HfMnAu4 (space group P4/mmm) (at 8 GPa) was studied in rSCAN, where its DOS near E_F (about ±0.2 eV) equals 0.353 states/eV per atom, its spin polarization near E_F equals 14.66 % and its maximum local spin moment equals 4.128 μ_B.

Within DFT-r2SCAN, Pb2ZrTiO6 (lead zirconate titanate 50/50) (space group No. 9) is found to have an average volume per atom of 13.7 Å³/atom.

Within DFT-PBEsol, La6SbAs2Te3 (space group No. 12) is found to have a DOS near E_F (about ±0.4 eV) of 0.457 states/eV per atom, a Voigt–Reuss–Hill shear modulus of 33.86 GPa, a Young's modulus (Voigt–Reuss–Hill average) of 86.55 GPa, a maximum phonon frequency at Γ (simulation cell) of 169.1 cm-1, an alloy formation enthalpy from the P4/mmm parent compounds La2AsTe and La2SbTe of -1.481 meV/atom and a Poisson's ratio (Hill) of 0.278.

ZrTa2Nb3 (space group No. 123) was studied in DFT-r2SCAN, where its modulus of the tantalum nuclear quadrupole coupling e²Qq/h equals 402 MHz and its highest nuclear quadrupole resonance frequency of tantalum equals 86.1 MHz.

SbPoBr (space group No. 156) was studied in r²SCAN+rVV10, where its Fermi-level DOS including spin-orbit effects equals 0.00 per eV per atom.

melt-quenched amorphous Sn12Ge50Te38 (at.%) was studied in r²SCAN+rVV10 (remark: a learned potential made the glass), where its density equals 5.62 g/cm^3.

Within DFT-HSE06, Ba2Cd2Au4ZnAg (space group No. 21) is found to have a formation energy of -0.47 eV per atom.

Within rVV10, C10H24P2O4 (space group No. 12) (+1% axial strain in the [001] direction) is found to have an average electron effective mass of 1.95 m0.

Within r²SCAN with HSE06 band edges, Sm substituting for Ca in Ca4TiN4 (space group No. 2) (most favourable growth environment for this defect, position 2i, (x, y, z) = (0.27, 0.52, 0.93)) is found to have a formation energy for E_F in the middle of the band gap of -0.49 eV.

Within DFT-HSE06, NiAlAtO6 (space group No. 102) is found to have a calculated direct gap E_g^dir of 1.07 eV and a calculated band gap with SOC of 1.07 eV.

Within DFT-r2SCAN, La4Mg5Co2 (space group No. 10) is found to have a worst-axis ρ_0λ of 25.2 ×10⁻¹⁶ Ω m².

Within DFT-HSE06, DyNi2O6 (space group No. 162) is found to have a maximum local spin moment of 5.409 μ_B.